Computed values

Calculations on rubidium yttrium actinium oxide (Rb₄YAc₃O₈) (R3̄m, #166) with r2SCAN meta-GGA yield a zz component of the Y electric-field-gradient tensor in its principal axis system of 6.65 ×10²¹ V/m², an yttrium electric field gradient (EFG) asymmetry parameter of 0.00, a zz component of the Ac electric-field-gradient tensor in its principal axis system of 51.1 ×10²¹ V/m² and an actinium electric field gradient (EFG) asymmetry parameter of 0.39. With r²SCAN+rVV10, we obtain for rhenium dioxytrifluoride (P2₁/c, #14) an electron density-of-states effective mass of 31 m₀, a conduction band effective density of states N_c at 300 K of 4.3e+21 cm⁻³, an energy separation to the next conduction band of 0.00 eV, a valence-band hole effective mass of 29 m₀, an effective hole mass for density of states calculations of 19 m₀ and an effective valence band density of states (300 K) of 2.1e+21 cm⁻³. Calculations on copper indium gallium telluride (Cu₃In₂GaTe₆) (Cm, #8) with r2SCAN meta-GGA yield an atomic volume of 29.3 Å3/atom. Calculations on La3Cu4Si4 (Immm) with r2SCAN meta-GGA yield a density of states at the Fermi level of 0.29 per eV per atom. Calculations on an O-site vacancy (V(O)) in barite (barium sulphate) (8d site (0.08, 0.03, 0.81)) with DD-RSH-CAM (remark: further charges may be stable) yield a (+2/0) charge transition level above the VBM of 4.10 eV and a (+2/0) charge transition level below the CBM of 6.56 eV. With r2SCAN meta-GGA, we obtain for thulium nickel silicide (TmNi₁₀Si₂) (P4/nmm, #129) a hyperbolic bandwidth of 0.00 eV and an average imaginary part of the interband relative permittivity (800–2500 nm) of 49. Calculations on uranium molybdenum boride (UMoB₄) (Pbam, #55) with r2SCAN meta-GGA yield an occupation n_2p per B atom of 2.3 and a band center ε_2p − E_F of occupied B states of -4.47 eV. Calculations on H in an interstitial position (Hᵢ) in sodium metathioborate (R3̄c, #167) with r²SCAN with HSE06 band edges yield a (+1/-1) charge transition level above the VBM of 1.50 eV and a (+1/-1) charge transition level below the CBM of 1.99 eV. Calculations on F replacing S (F(S)) in AgPbAsS₃ (P2₁/c, #14) (at (0.28, 0.05, 0.16), Wyckoff 4e, for the growth condition that minimizes the defect's E_f) with r²SCAN with HSE06 band edges (remark: further charges may be stable) yield a defect formation energy with E_F halfway between the VBM and CBM of 0.89 eV. Calculations on OsIrGeAs₃ (Pm, #6) with r²SCAN+rVV10 yield a formation energy of -0.32 eV atom⁻¹. Calculations on intermetallic Ti₄MnRu₃ (P4/mmm, #123) with r2SCAN meta-GGA yield a lightness (L*) of 80, an a* (CIELAB colour) of 1, a CIELAB b* of 0.00 and a CIELAB chroma of 1. With r2SCAN meta-GGA, we obtain for Li₃CrH₂O₂ (Cmmm, #65) an electron effective mass of 2.10 m₀. Experiment gives CdAs2 (I4122) a density of 5.86 g/cm³ (293 K). Calculations on CdAs2 (P21/c) with r²SCAN+rVV10 yield a ρ_calc of 5.37 g/cm³, a decomposition energy (negative if stable) of 24 meV atom⁻¹ and a cohesive energy of 2.59 eV atom⁻¹. Calculations on intermetallic LaPd₂Al₃ (P6/mmm, #191) with r2SCAN meta-GGA (remark: without LO-TO splitting) yield an ω_max(Γ) of 395 cm⁻¹. Calculations on beta-gallium(III) nitride (-0.8% isotropic strain within the (001) plane) with Stillinger-Weber (force field) yield an E(ε) − E(0) of 1.514 meV atom⁻¹ and an average in-plane stress (tensile positive) of -2.654 GPa. With r2SCAN meta-GGA, we obtain for vanadium iron boride (V₂FeB₂) (Immm, #71) a density of states at the Fermi level of 0.43 per eV per atom.